| compound | space group | system | theory | remark | result |
|---|---|---|---|---|---|
| Ca-Mg-Ga compound CaMgGa | #189 | - | r²SCAN | - | resistivity × MFP, worst axis 21.9 ×10⁻¹⁶ Ω m² |
| W₀.₇₅Mo₀.₂₅Se₂/ZrS₂ bilayer | - | - | r2SCAN+rVV10 | - | interlayer adhesion energy 15.69 meV/Å²; interlayer distance d 3.411 Å; interfacial dipole step ΔV -0.119 eV |
| Ag₂CdZn₃Ga₂S₈ | #1 | - | r²SCAN | - | average volume per atom 21.2 A^3/atom |
| VNO₂F₆ | #65 | at 4 GPa | HSE06+D3(BJ) | - | minimum optical phonon frequency ω_min at the Γ point (imaginary modes negative) 10.83 1/cm |
| Hf-Ti-Rh-Bi compound HfTiRh₂Bi₂ | #6 | - | r²SCAN | - | minimum Rh–Bi interatomic distance 2.69 Å; minimum Ti–Rh interatomic distance 2.69 Å; minimum Hf–Rh interatomic distance 2.73 Å |
| indium sulfide (InS) | #58 | Si_S defect | the study of a defect (r2SCAN, against HSE06's band edges) | - | defect formation energy E_f (E_F at midgap, most favorable chemical potentials) 2.05 eV |
| Ti-Pd-Ni-Au compound TiPdNiAu | - | (100) thin film, about 8 Å thick, with Cd for the outermost Au | LDA | - | work function 4.57 eV |
| Np-Ir-Ga compound Np₂Ir₃Ga | #194 | - | r²SCAN | - | shear modulus 70 GPa; elastic modulus (E) 186 GPa |
| lanthanum palladium silicide (La₂Pd₃Si₅) | #72 | - | r²SCAN | - | Drude plasma frequency 3.29 eV; Fermi velocity v_F (rms) 5.28 ×10⁵ m/s; resistivity–mean free path product (ρλ) 25.5 ×10⁻¹⁶ Ω m²; lowest free-carrier plasma energy 2.44 eV; max. plasma freq. 4.03 eV; electrical resistivity times electron mean free path (ρ·λ) for transport along the best axis 17.9 ×10⁻¹⁶ Ω m² |
| Ti-Ru-Zn compound Ti₃RuZn₂ | - | (101) thin film, about 9 Å thick ({310} on the underlying cubic axes), with Zr for the outermost Ti | r²SCAN | doubtful | largest local magnetic moment (spin contribution) 1.198 μ_B |
| CsHTe | #38 | - | r2SCAN+rVV10 | - | electron density-of-states effective mass 3.4 mₑ; 300 K effective density of conduction-band states N_C 1.6e+20 cm⁻³; CB1–CB2 separation 2.36 eV; hole effective mass 1.6 mₑ; hole density-of-states effective mass 3.3 mₑ; effective density of states in the valence band at 300 K 1.5e+20 cm⁻³ |
| rubidium thallium molybdenum oxide (RbTlMoO₄) | #11 | - | r²SCAN | - | energy separation between the two highest valence bands 0.93 eV |
| francium uranium fluoride (Fr₃UF₇) | #8 | - | r2SCAN+U | - | ΔH_f -3.44 eV/atom |
| Ti₂NSb | #160 | - | r²SCAN | - | resistivity ρ at 300 K 22.5 μΩ-cm |
| Ta-Nb-Ru compound Ta₃Nb₄Ru | #123 | - | r²SCAN | - | minimum Nb–Ru interatomic distance 2.78 Å; minimum Ta–Nb interatomic distance 2.82 Å |
| orthorhombic LaYO₃ | - | Zr_Y defect, in the growth that favours it most | r2SCAN with HSE06 band edges | further charges may be stable | formation energy (charge +1, Fermi level at VBM) -4.41 eV; formation energy (charge 0, Fermi level at VBM) 0.86 eV; formation energy (charge -1, Fermi level at VBM) 6.30 eV; formation energy (charge -2, Fermi level at VBM) 11.72 eV; formation energy (charge -3, Fermi level at VBM) 17.29 eV |